{"compound": "Ga2Pd3Mg2", "space_group": "C2/m, no. 12", "method": "r²SCAN", "Bader partial charge averaged over Mg sites [e]": 1.59, "Bader partial charge averaged over Pd sites [e]": -1.26, "Bader partial charge averaged over Ga sites [e]": 0.30}
{"compound": "PbTl2RbBr5", "space_group": "Immm, no. 71", "method": "r²SCAN+rVV10", "Bader partial charge averaged over Rb sites [e]": 0.91, "Bader partial charge averaged over Tl sites [e]": 0.70, "Bader partial charge averaged over Pb sites [e]": 1.16, "Bader partial charge averaged over Br sites [e]": -0.69}
{"compound": "Ga3Ru4Nb", "space_group": "Pmmm, no. 47", "method": "r²SCAN", "Bader partial charge averaged over Nb sites [e]": 1.36, "Bader partial charge averaged over Ru sites [e]": -0.70, "Bader partial charge averaged over Ga sites [e]": 0.48}
{"compound": "ordered SrMg0.5Zn1.5Ag2", "space_group": "P-4m2, no. 115", "method": "r²SCAN", "Bader partial charge averaged over Sr sites [e]": 1.40, "Bader partial charge averaged over Mg sites [e]": 1.38, "Bader partial charge averaged over Ag sites [e]": -0.92, "Bader partial charge averaged over Zn sites [e]": -0.17}
{"compound": "CaAg", "space_group": "Cmcm", "method": "r²SCAN", "Bader partial charge averaged over Ca sites [e]": 1.35, "Bader partial charge averaged over Ag sites [e]": -1.35}
{"compound": "AlGa4Ni", "space_group": "I4/mcm, no. 140", "method": "r²SCAN", "Bader partial charge averaged over Ni sites [e]": -1.20, "Bader partial charge averaged over Ga sites [e]": -0.07, "Bader partial charge averaged over Al sites [e]": 1.48}
{"compound": "Sn2Ba6Ge", "space_group": "P-62m, no. 189", "method": "r²SCAN", "Bader partial charge averaged over Ba sites [e]": 1.08, "Bader partial charge averaged over Sn sites [e]": -2.15, "Bader partial charge averaged over Ge sites [e]": -2.20}
{"compound": "Cu2RuZr3", "space_group": "P-3m1, no. 164", "method": "r²SCAN", "Bader partial charge averaged over Zr sites [e]": 1.39, "Bader partial charge averaged over Ru sites [e]": -2.02, "Bader partial charge averaged over Cu sites [e]": -1.08}
{"compound": "GaVNbC", "space_group": "P-6m2, no. 187", "method": "r²SCAN", "Bader partial charge averaged over Nb sites [e]": 1.21, "Bader partial charge averaged over V sites [e]": 1.25, "Bader partial charge averaged over Ga sites [e]": -0.65, "Bader partial charge averaged over C sites [e]": -1.82}
{"compound": "Rb2As3", "space_group": "Fmmm", "method": "r²SCAN+rVV10", "Bader partial charge averaged over Rb sites [e]": 0.77, "Bader partial charge averaged over As sites [e]": -0.51}
{"compound": "SrAg2Ga2", "space_group": "I4/mmm", "method": "r²SCAN", "Bader partial charge averaged over Sr sites [e]": 1.42, "Bader partial charge averaged over Ag sites [e]": -0.53, "Bader partial charge averaged over Ga sites [e]": -0.18}
{"compound": "KInZrF6", "space_group": "P-31c", "method": "r²SCAN", "Bader partial charge averaged over K sites [e]": 0.91, "Bader partial charge averaged over In sites [e]": 0.97, "Bader partial charge averaged over Zr sites [e]": 2.86, "Bader partial charge averaged over F sites [e]": -0.79}
{"compound": "CrP", "space_group": "Pnma", "method": "r²SCAN", "Bader partial charge averaged over Cr sites [e]": 1.01, "Bader partial charge averaged over P sites [e]": -1.01}
{"compound": "Ag3Mg9Ca", "space_group": "C2/m, no. 12", "method": "r²SCAN", "Bader partial charge averaged over Ca sites [e]": 1.33, "Bader partial charge averaged over Mg sites [e]": 0.99, "Bader partial charge averaged over Ag sites [e]": -3.41}
{"compound": "SrTi4O8", "space_group": "P-1", "method": "r²SCAN+U", "Bader partial charge averaged over Sr sites [e]": 1.70, "Bader partial charge averaged over Ti sites [e]": 2.18, "Bader partial charge averaged over O sites [e]": -1.30}
{"compound": "Zn2TiMg", "space_group": "Fm-3m, no. 225", "method": "r²SCAN", "Bader partial charge averaged over Mg sites [e]": 1.57, "Bader partial charge averaged over Ti sites [e]": 1.08, "Bader partial charge averaged over Zn sites [e]": -1.33}
{"compound": "InCu4Tb", "space_group": "F-43m, no. 216", "method": "r²SCAN", "Bader partial charge averaged over Tb sites [e]": 1.50, "Bader partial charge averaged over Cu sites [e]": -0.35, "Bader partial charge averaged over In sites [e]": -0.11}
{"compound": "MnLiNa2H6", "space_group": "Fm-3m, no. 225", "method": "r²SCAN", "Bader partial charge averaged over Na sites [e]": 0.86, "Bader partial charge averaged over Li sites [e]": 0.88, "Bader partial charge averaged over Mn sites [e]": 0.94, "Bader partial charge averaged over H sites [e]": -0.59}
{"compound": "U2N2S", "space_group": "P-3m1, no. 164", "method": "r²SCAN", "Bader partial charge averaged over U sites [e]": 2.20, "Bader partial charge averaged over N sites [e]": -1.56, "Bader partial charge averaged over S sites [e]": -1.27}
{"compound": "C14H22Cu3O16S2", "space_group": "P-1, no. 2", "method": "r²SCAN+rVV10", "Bader partial charge averaged over Cu sites [e]": 1.28, "Bader partial charge averaged over H sites [e]": 0.33, "Bader partial charge averaged over C sites [e]": 0.20, "Bader partial charge averaged over O sites [e]": -1.29, "Bader partial charge averaged over S sites [e]": 3.37}
{"compound": "Nb2W", "space_group": "Fmmm", "method": "r²SCAN", "Bader partial charge averaged over Nb sites [e]": 0.24, "Bader partial charge averaged over W sites [e]": -0.49}
{"compound": "Sc3InO", "space_group": "Cmcm", "method": "r²SCAN", "Bader partial charge averaged over Sc sites [e]": 1.22, "Bader partial charge averaged over In sites [e]": -2.08, "Bader partial charge averaged over O sites [e]": -1.58}
{"compound": "Fe2Y7Se2", "space_group": "Imm2, no. 44", "method": "r²SCAN", "Bader partial charge averaged over Y sites [e]": 1.19, "Bader partial charge averaged over Fe sites [e]": -2.54, "Bader partial charge averaged over Se sites [e]": -1.63}
{"compound": "C30H32N6O2", "space_group": "P-1, no. 2", "method": "r²SCAN+rVV10", "Bader partial charge averaged over C sites [e]": 0.14, "Bader partial charge averaged over H sites [e]": 0.04, "Bader partial charge averaged over O sites [e]": -1.17, "Bader partial charge averaged over N sites [e]": -0.55}
{"compound": "Rh2MgSc3", "space_group": "P4/mmm, no. 123", "method": "r²SCAN", "Bader partial charge averaged over Sc sites [e]": 1.44, "Bader partial charge averaged over Rh sites [e]": -2.07}
{"compound": "BiSn2In8", "space_group": "C2/m, no. 12", "method": "r²SCAN", "Bader partial charge averaged over In sites [e]": 0.08, "Bader partial charge averaged over Sn sites [e]": -0.16, "Bader partial charge averaged over Bi sites [e]": -0.35}
{"compound": "AuPd8Te2", "space_group": "C2/m, no. 12", "method": "r²SCAN", "Bader partial charge averaged over Pd sites [e]": -0.07, "Bader partial charge averaged over Au sites [e]": -0.20, "Bader partial charge averaged over Te sites [e]": 0.37}
{"compound": "LaPtAgSn2", "space_group": "P4/nmm", "method": "r²SCAN", "Bader partial charge averaged over La sites [e]": 1.60, "Bader partial charge averaged over Pt sites [e]": -1.52, "Bader partial charge averaged over Ag sites [e]": -0.45, "Bader partial charge averaged over Sn sites [e]": 0.18}
{"compound": "Na2NiSeS", "space_group": "Cmc21", "method": "r²SCAN", "Bader partial charge averaged over Na sites [e]": 0.85, "Bader partial charge averaged over Ni sites [e]": 0.34, "Bader partial charge averaged over Se sites [e]": -0.97, "Bader partial charge averaged over S sites [e]": -1.06}
{"compound": "NiAuIn2", "space_group": "Imm2", "method": "r²SCAN", "Bader partial charge averaged over Ni sites [e]": -0.26, "Bader partial charge averaged over Au sites [e]": -0.67, "Bader partial charge averaged over In sites [e]": 0.46}
{"compound": "Sc4Ni3Cu", "space_group": "P4/mmm", "method": "r²SCAN", "Bader partial charge averaged over Sc sites [e]": 1.49, "Bader partial charge averaged over Ni sites [e]": -1.52, "Bader partial charge averaged over Cu sites [e]": -1.37}
{"compound": "Ga10CoLa2", "space_group": "I4/mmm, no. 139", "method": "r²SCAN", "Bader partial charge averaged over La sites [e]": 1.43, "Bader partial charge averaged over Co sites [e]": -0.54, "Bader partial charge averaged over Ga sites [e]": -0.23}